PBE+U predicts that As12Fe4Gd in Im-3 (remark: another spin order may be lower) has a magnetic moment of 6.05 μB per formula unit.

DFT (r2SCAN) gives Ba8Ru7O24 in P3m1 (remark: the magnetic order is undecided) a magnetic moment of 0.00 μB per formula unit.

MS-PBEl gives O6Pb2ReZn in I4/m (remark: another spin order may be lower) a magnetic moment of 0.99 μB per formula unit.

DFT (r2SCAN) predicts that LiAgSbNi3O8 in R3m (remark: another spin order may be lower) has a magnetic moment of 3.00 μB per formula unit.

DFT-PBE gives CsHoTe2 in R-3m (remark: 4f moments left out) a magnetic moment of 0.00 μB per formula unit.

r2SCANh gives Hf7O32VZn16 in C2/m (remark: the magnetic order is undecided) a magnetic moment of 1.00 μB per formula unit.

r2SCAN+U+rVV10 gives Cl4MnNaTl in P21/m a magnetic moment of 0.00 μB per formula unit.

DFT (r2SCAN) predicts that AuHg3Y4 in P4/mmm has a magnetic moment of 0.00 μB per formula unit.

r2SCANh gives Ga11Ge2In12P23 in Pm a magnetic moment of 0.00 μB per formula unit.

hybrid DFT (HSE06) gives m-zirconium oxide a magnetic moment of 0.00 μB per formula unit.

DFT (r2SCAN) predicts that Cr2Li2Se5Sr in P1 (remark: the magnetic order is undecided) has a magnetic moment of 6.0 μB per formula unit.

DFT (r2SCAN) gives BPdZr in Cmcm a magnetic moment of 0.00 μB per formula unit.

r2SCAN+rVV10 gives ErTe2Tl in R-3m (remark: 4f moments left out) a magnetic moment of 0.00 μB per formula unit.

DFT (r2SCAN) predicts that Fe2PdRh in P4/mmm has a magnetic moment of 7.90 μB per formula unit.

DFT (r2SCAN) predicts that 2H-WSe2 in P63/mmc has a magnetic moment of 0.00 μB per formula unit.

GAM predicts that Ir6MnRh in Fmmm (remark: another spin order may be lower) has a magnetic moment of 2.99 μB per formula unit.

DFT (r2SCAN) gives InNd2Te in Fm-3m (remark: 4f moments left out; the magnetic order is undecided) a magnetic moment of 0.1 μB per formula unit.

DFT (LDA) gives Hg2Mn3S2Te3 in R3m (remark: not the ground state) a magnetic moment of 14.84 μB per formula unit.

DFT-PBEsol gives AlCo4GaSn2 in Pmmm (remark: another spin order may be lower) a magnetic moment of 2.48 μB per formula unit.

AM05 gives CFe4 in P-43m (remark: another spin order may be lower) a magnetic moment of 8.32 μB per formula unit.

DFT (r2SCAN) gives CoHgSe2 in I-42d a magnetic moment of 0.00 μB per formula unit.

hybrid DFT (HSE06) predicts that Co3Ti in Fm-3m (remark: doubtful) has a magnetic moment of 3.98 μB per formula unit.

r2SCAN+rVV10 predicts that Al3SbTe2Se in Pc has a magnetic moment of 0.00 μB per formula unit.

SOGGA predicts that NdCuGa3 in I4mm (remark: other calculations of this phase find no net moment) has a magnetic moment of 3.40 μB per formula unit.

hybrid DFT (HSE06) gives CrF4Na2 in P21/c (remark: the magnetic order is undecided) a magnetic moment of 4.00 μB per formula unit.

r2SCAN+U predicts that Rb2Cu(SO4)2·6H2O in P21/c has a magnetic moment of 1.00 μB per formula unit.

MGGAC predicts that potassium chromate(V) (K3CrO4) in I-42m (remark: other calculations of this phase find no net moment) has a magnetic moment of 1.00 μB per formula unit.

DFT (r2SCAN) predicts that PrYThAl4 in Imm2 (remark: 4f moments left out) has a magnetic moment of 0.89 μB per formula unit.

DFT-PBE predicts that CoFe in P3m1 (remark: another spin order may be lower) has a magnetic moment of 3.71 μB per formula unit.

hybrid DFT (HSE06) predicts that BiHfLiO in P4/nmm has a magnetic moment of 0.00 μB per formula unit.

TM predicts that Fe2Ir2Rh2Pt3 in Cm (remark: not the ground state) has a magnetic moment of 6.67 μB per formula unit.

DFT (r2SCAN) predicts that CuErO3 in R-3c (remark: not the ground state) has a magnetic moment of 3.00 μB per formula unit.